DFT results

CsPt₈Si₈ (I4₁/a), Heᵢ by r2SCAN meta-GGA => He binding energy (one added atom) -0.18 eV, relaxation volume of one He interstitial 1.1 Å3, M_tot(host cell + one He atom) − M_tot(host cell) 0.00 μ_B